Simulation summary

[r2SCAN meta-GGA] PbCePuO2 [I4mm, No. 107]: Pb local moment = -0.08 Bohr magnetons, Ce local moment = 0.74 Bohr magnetons, Pu local moment = 4.26 Bohr magnetons, O local moment = -0.05 Bohr magnetons
[r2SCAN meta-GGA] VFe14Al [Cmmm]: V local moment = -1.76 Bohr magnetons, Al local moment = -0.11 Bohr magnetons
[r2SCAN meta-GGA] Mn2FeCo [F-43m, No. 216]: Fe local moment = 2.92 Bohr magnetons, Co local moment = 1.84 Bohr magnetons
[r2SCAN meta-GGA] EuAt2·2H2O [C2/c, No. 15]: Eu local moment = 6.86 Bohr magnetons
[r2SCAN+rVV10] KCeSe2 [R-3m, No. 166]: Ce local moment = 1.01 Bohr magnetons
[r2SCAN meta-GGA] EuCuTeF [P4/nmm, No. 129]: Eu local moment = 6.76 Bohr magnetons
[r2SCAN meta-GGA] Zr4Co3Rh [Pm, No. 6]: Rh local moment = -0.07 Bohr magnetons
[r2SCAN+U] BaCu(CO3)F2 [P6_3/m, No. 176]: Cu local moment = 0.76 Bohr magnetons, F local moment = 0.06 Bohr magnetons
[r2SCAN meta-GGA] Y4ScAl2 [R-3m, No. 166]: Sc local moment = 0.47 Bohr magnetons, Al local moment = -0.05 Bohr magnetons
[r2SCAN+rVV10] Tl2CuCrSe4 [C2/c, No. 15]: Cu local moment = -0.11 Bohr magnetons, Cr local moment = 1.58 Bohr magnetons
[r2SCAN+U] Sr2CoReO6 [R-3, No. 148]: Co local moment = 2.59 Bohr magnetons, Re local moment = -0.41 Bohr magnetons
[r2SCAN meta-GGA] Sc6RuP2 [P-62m]: Ru local moment = 0.05 Bohr magnetons
[r2SCAN meta-GGA] CrFe2Co [P4/mmm, No. 123]: Cr local moment = -3.02 Bohr magnetons, Fe local moment = 2.57 Bohr magnetons, Co local moment = 1.30 Bohr magnetons
[r2SCAN meta-GGA] Zr2MnRh [Fm-3m, No. 225]: Zr local moment = -0.44 Bohr magnetons, Mn local moment = 3.36 Bohr magnetons, Rh local moment = 0.36 Bohr magnetons
[r2SCAN meta-GGA] RbMnBeAs2 [I-4m2, No. 119]: Mn local moment = 3.70 Bohr magnetons, As local moment = -0.07 Bohr magnetons
[r2SCAN+U+rVV10] KSrCu2Cl6 [P-1]: Cu local moment = 0.33 Bohr magnetons
[r2SCAN meta-GGA] AmZnPO [R-3m]: Am local moment = 5.47 Bohr magnetons, P local moment = -0.07 Bohr magnetons, O local moment = -0.07 Bohr magnetons
[r2SCAN+rVV10] NaEu2Se3 [Immm, No. 71]: Eu local moment = 6.53 Bohr magnetons
[r2SCAN meta-GGA] Zr3RhCu2 [P4/mmm, No. 123]: Cu local moment = 0.05 Bohr magnetons
[r2SCAN+U] KU2(PO4)3 [R-3c, No. 167]: U local moment = 1.69 Bohr magnetons
[r2SCAN meta-GGA] MnNiPd6 [P4/mmm, No. 123]: Mn local moment = 4.17 Bohr magnetons, Ni local moment = 1.09 Bohr magnetons
[r2SCAN+rVV10] C20H28CuN10O8 [P-1, No. 2]: Cu local moment = 0.67 Bohr magnetons